First-principles data

- Na2TlGaSe4 (I-42m): r2SCAN+rVV10 E above hull 19 meV atom⁻¹, cohesion energy 3.14 eV per atom, ρ_calc 5.47 g/cc, SOC-corrected formation energy -0.827 eV per atom